DFT results

Calculations on orthorhombic La₂AgGaSe₅ (space group Cmc2₁) with r2SCAN+rVV10 yield a Ga 4s-band center vs. VBM (occupied states) of -7.26 eV, a number of 4p electrons per gallium atom in filled states of 1.8, a number of 4p electrons per selenium atom in filled states of 4.6 and a Se 4p-band center vs. VBM (occupied states) of -2.39 eV.
With r²SCAN, we obtain for Eu/4H-SiC(0001̄) a specific interfacial energy of 0.92 J/m².